Calculated properties

Q: What does r²SCAN+rVV10 give for AgAlSiTe4 (I-4, No. 82)?
A: The isochoric heat capacity CV at T = 50 K is 75.6 J/(mol K), the isochoric heat capacity CV at T = 100 K is 118.3 J/(mol K), the isochoric heat capacity CV at T = 200 K is 151.9 J/(mol K), the isochoric heat capacity CV at T = 298 K is 163.1 J/(mol K), the isochoric heat capacity CV at T = 600 K is 171.5 J/(mol K) and the isochoric heat capacity CV at T = 1000 K is 173.6 J/(mol K).

Q: What does r2SCAN give for half-Heusler TiNiGe (F-43m)?
A: The isochoric heat capacity CV at T = 50 K is 9.0 J/(mol K), the isochoric heat capacity CV at T = 100 K is 34.5 J/(mol K), the isochoric heat capacity CV at T = 200 K is 60.0 J/(mol K), the isochoric heat capacity CV at T = 298 K is 67.5 J/(mol K), the isochoric heat capacity CV at T = 600 K is 72.9 J/(mol K) and the isochoric heat capacity CV at T = 1000 K is 74.1 J/(mol K).

Q: What does r2SCAN give for SrIr2B2 (Fddd, No. 70)?
A: The isochoric heat capacity CV at T = 50 K is 25.5 J/(mol K), the isochoric heat capacity CV at T = 100 K is 56.5 J/(mol K), the isochoric heat capacity CV at T = 200 K is 86.0 J/(mol K), the isochoric heat capacity CV at T = 298 K is 101.5 J/(mol K), the isochoric heat capacity CV at T = 600 K is 117.5 J/(mol K) and the isochoric heat capacity CV at T = 1000 K is 122.0 J/(mol K).

Task: estimate the r²SCAN+U result for ZnScCrO4 (Imma).
Answer: isochoric heat capacity CV at T = 50 K 11.9 J/(mol K), isochoric heat capacity CV at T = 100 K 42.0 J/(mol K), isochoric heat capacity CV at T = 200 K 99.4 J/(mol K), isochoric heat capacity CV at T = 298 K 130.9 J/(mol K), isochoric heat capacity CV at T = 600 K 161.7 J/(mol K) and isochoric heat capacity CV at T = 1000 K 169.4 J/(mol K)

Q: What does r2SCAN give for ZrIr3B4 (P63/m)?
A: The isochoric heat capacity CV at T = 50 K is 32.0 J/(mol K), the isochoric heat capacity CV at T = 100 K is 76.8 J/(mol K), the isochoric heat capacity CV at T = 200 K is 128.8 J/(mol K), the isochoric heat capacity CV at T = 298 K is 157.6 J/(mol K), the isochoric heat capacity CV at T = 600 K is 186.4 J/(mol K) and the isochoric heat capacity CV at T = 1000 K is 194.4 J/(mol K).

Q: What does r2SCAN give for BaBi2Al4O12 (I4/m, No. 87)?
A: The isochoric heat capacity CV at T = 50 K is 44 J/(mol K), the isochoric heat capacity CV at T = 100 K is 112 J/(mol K), the isochoric heat capacity CV at T = 200 K is 253 J/(mol K), the isochoric heat capacity CV at T = 298 K is 340 J/(mol K), the isochoric heat capacity CV at T = 600 K is 431 J/(mol K) and the isochoric heat capacity CV at T = 1000 K is 458 J/(mol K).

Q: What does r2SCAN give for δ-NbNi3?
A: The isochoric heat capacity CV at T = 50 K is 16.4 J/(mol K), the isochoric heat capacity CV at T = 100 K is 54.8 J/(mol K), the isochoric heat capacity CV at T = 200 K is 84.4 J/(mol K), the isochoric heat capacity CV at T = 298 K is 92.4 J/(mol K), the isochoric heat capacity CV at T = 600 K is 98.0 J/(mol K) and the isochoric heat capacity CV at T = 1000 K is 99.2 J/(mol K).

Task: estimate the r²SCAN+rVV10 result for La3In5S12 (Ia-3d, No. 230).
Answer: isochoric heat capacity CV at T = 50 K 144 J/(mol K), isochoric heat capacity CV at T = 100 K 294 J/(mol K), isochoric heat capacity CV at T = 200 K 422 J/(mol K), isochoric heat capacity CV at T = 298 K 460 J/(mol K), isochoric heat capacity CV at T = 600 K 488 J/(mol K) and isochoric heat capacity CV at T = 1000 K 496 J/(mol K)